* Ge11Si3 in R3: r2SCAN+rVV10 total spin moment 0.00 μB per formula unit
* GaSe (gallium(II) selenide) in P-3m1: HSE06+D3 total spin moment 0.00 μB per formula unit
* Pd14FeHf5 in P4/m: r²SCAN total spin moment 0.00 μB per formula unit
* RuV2O6 in P42/mnm: r2SCAN+U total spin moment 4.00 μB per formula unit
* GeSiTe3 in P-1: r²SCAN total spin moment 0.00 μB per formula unit
* PaCeN2Te in I4mm: r²SCAN total spin moment 1.0 μB per formula unit
* InZnPS in I2_12_12_1: r²SCAN total spin moment 0.00 μB per formula unit
* Co9YSi2 in I4_1/amd: r²SCAN total spin moment 12.79 μB per formula unit
* Al14Ca13 in C2/m: r²SCAN total spin moment 0.00 μB per formula unit
* ScGdGe in I4/mmm: HSE12s total spin moment 7.94 μB per formula unit
* Ca2Ir2Ge in C2/c: r²SCAN total spin moment 0.00 μB per formula unit
* Rb2PtBr4 in P4/mmm: r2SCAN+rVV10 total spin moment 0.00 μB per formula unit
* MgHfO3 (magnesium hafnate) in R3c: r²SCAN total spin moment 0.00 μB per formula unit
* CoNi3O4 in R-3m: HSE06 total spin moment 1.00 μB per formula unit
* K2CoWO10P2 in P4_12_12: r2SCAN+U total spin moment 0.00 μB per formula unit
* MnCo5Sb in P4/mmm: r²SCAN (remark: doubtful: it relaxed to a cell whose proportions differ from the given one's by over 8%; another spin order may be lower) total spin moment 11.88 μB per formula unit